{"compound": "low quartz (O2Si)", "system": "complex of a Li interstitial and a substitutional S impurity at the O site", "method": "HSE", "remark": "S_O–Li_i(+1) is lower with its parts further apart; the host may rearrange around S_O–Li_i(-1)", "transition level above valence band (+1/-1) [eV]": 6.15, "transition level below conduction band (+1/-1) [eV]": 1.64}
{"compound": "Ag2BeSiSe4", "space_group": "I-4", "system": "Se vacancy", "method": "DD-RSH-CAM", "transition level above valence band (+2/0) [eV]": 0.98, "transition level below conduction band (+2/0) [eV]": 1.92, "transition level above valence band (0/-1) [eV]": 2.52, "transition level below conduction band (0/-1) [eV]": 0.38, "transition level above valence band (-1/-2) [eV]": 2.64, "transition level below conduction band (-1/-2) [eV]": 0.26}
{"compound": "wurtzite BeO", "space_group": "P63mc", "system": "interstitial Be", "method": "DD-RSH-CAM", "remark": "further charges may be stable", "transition level above valence band (+2/+1) [eV]": 7.88, "transition level below conduction band (+2/+1) [eV]": 3.83, "transition level above valence band (+1/0) [eV]": 7.95, "transition level below conduction band (+1/0) [eV]": 3.76}
{"compound": "BNa2O3Rb", "space_group": "Pmmn, #59", "system": "substitutional Cr impurity at the Na site", "method": "r2SCAN with HSE06 band edges", "transition level above valence band (+2/+1) [eV]": 1.55, "transition level below conduction band (+2/+1) [eV]": 3.30, "transition level above valence band (+1/0) [eV]": 3.84, "transition level below conduction band (+1/0) [eV]": 1.01}
{"compound": "Ba2P2Se6", "space_group": "P21/c", "system": "Sb on Se's site, site 4e at 0.33 0.52 0.26", "method": "r2SCAN+rVV10 with HSE06 band edges", "transition level above valence band (0/-1) [eV]": 1.40, "transition level below conduction band (0/-1) [eV]": 1.74}
{"compound": "Ba8Al10O5(BO3)12", "space_group": "P-1", "system": "B vacancy, site 2i at 0.07 0.43 0.33", "method": "HSE", "transition level above valence band (+1/-1) [eV]": 2.61, "transition level below conduction band (+1/-1) [eV]": 3.64, "transition level above valence band (-1/-2) [eV]": 3.40, "transition level below conduction band (-1/-2) [eV]": 2.84, "transition level above valence band (-2/-3) [eV]": 3.81, "transition level below conduction band (-2/-3) [eV]": 2.44}
{"compound": "glassy Hf18.18Si18.18N18.18O45.45 (at.%)", "system": "substitutional Ga impurity at the Si site, avg. over sites", "method": "r²SCAN", "remark": "the same calculation in HSE06 failed its lab check in oxides; a learned potential made the glass", "transition level above valence band (0/-1) [eV]": 0.40, "transition level above valence band (-1/-2) [eV]": 3.43, "transition level above valence band (-2/-3) [eV]": 3.06, "transition level above valence band (-1/-3) [eV]": 3.24}
{"compound": "N3Sc2Y", "space_group": "P-3m1, #164", "system": "substitutional Zr impurity at the Y site", "method": "HSE", "transition level above valence band (+1/0) [eV]": 0.91, "transition level below conduction band (+1/0) [eV]": 0.00}